PtCaAs2 (P2/m) was studied in r2SCAN, where its DOS at EF with SOC equals 0.10 per eV per atom.
Within r2SCAN, AuCu12Pt3 (P4/mmm) is found to have a DOS at EF with SOC of 0.31 per eV per atom.
Pt2TaTi (P4/mmm) was studied in r2SCAN, where its DOS at EF with SOC equals 0.55 per eV per atom and its atomization energy per atom with SOC equals 6.44 eV per atom.
Sn5SbSe7 (Cmcm) was studied in r2SCAN+rVV10, where its DOS at EF with SOC equals 0.37 per eV per atom.
Within r2SCAN, Co4WTi5 (P4/mmm) is found to have a DOS at EF with SOC of 0.65 per eV per atom and an atomization energy per atom with SOC of 5.23 eV per atom.
Within r2SCAN, Mg2CoSn2 (C2/c) is found to have a DOS at EF with SOC of 0.51 per eV per atom.
Within r2SCAN, IrYSi (Pnma) is found to have a DOS at EF with SOC of 0.33 per eV per atom and an atomization energy per atom with SOC of 6.18 eV per atom.
Co3YRa2O7 (P2/m) was studied in r2SCAN+U, where its DOS at EF with SOC equals 0.07 per eV per atom.
Within r2SCAN+rVV10, BiCaSr (P4/nmm) is found to have a DOS at EF with SOC of 0.13 per eV per atom.
Au4La3Ge4 (Immm) was studied in r2SCAN, where its DOS at EF with SOC equals 0.28 per eV per atom.
Within r2SCAN, Fe2WB4 (Immm) is found to have a DOS at EF with SOC of 0.31 per eV per atom and an atomization energy per atom with SOC of 6.18 eV per atom.
MgIr5Ga4 (P4/mmm) was studied in r2SCAN, where its DOS at EF with SOC equals 0.15 per eV per atom.
Au4Cs7F (C2/m) was studied in r2SCAN, where its DOS at EF with SOC equals 0.56 per eV per atom.
PtTi3N (Pm-3m) was studied in r2SCAN, where its DOS at EF with SOC equals 0.50 per eV per atom and its atomization energy per atom with SOC equals 6.12 eV per atom.
Pa3As4 (I-43d) was studied in r2SCAN, where its DOS at EF with SOC equals 1.59 per eV per atom.
IrY3 (Pnma) was studied in r2SCAN, where its DOS at EF with SOC equals 0.78 per eV per atom and its atomization energy per atom with SOC equals 5.25 eV per atom.
Within r2SCAN, 6H-perovskite Ir2LaBa3O9 is found to have a DOS at EF with SOC of 0.33 per eV per atom.
Within r2SCAN, SnTi5 (Cmmm) is found to have a DOS at EF with SOC of 0.60 per eV per atom.
Within r2SCAN, SnIr2Mg8 (Immm) is found to have a DOS at EF with SOC of 0.32 per eV per atom.
SnPdBiO6 (P-31c) was studied in r2SCAN, where its DOS at EF with SOC equals 0.38 per eV per atom.
Within r2SCAN+rVV10, AuNaTe (P63/mmc) is found to have a DOS at EF with SOC of 0.03 per eV per atom.
Within r2SCAN, CuPt2Mg3Y3 (P-62m) is found to have a DOS at EF with SOC of 0.73 per eV per atom and an atomization energy per atom with SOC of 4.25 eV per atom.
Within r2SCAN+rVV10, La2SbTe (P4/mmm) is found to have a DOS at EF with SOC of 0.41 per eV per atom.
Within r2SCAN, Au4GeP10 (R3m) is found to have a DOS at EF with SOC of 0.10 per eV per atom.